DFT results

## monoclinic SrZnH4 (P21/m, no. 11)
DFT (PBEsol) results
cell volume V (Z = 2): 137.0 Å³

## orthorhombic Cs2Er2WO4(AsO4)2 (P212121, no. 19)
PBE0 results
cell volume V: 1385 Å³
number of atoms in the cell: 76

## tetragonal NaPb (P4/mmm, no. 123)
SevenNet-l3i5 (machine-learned potential) results
cell volume V: 58.89 Å³
number of formula units Z: 1

## trigonal Ta3TiPt2Al6 (P3m1, no. 156)
DFT (PBEsol) results
cell volume V (Z = 1): 183.2 Å³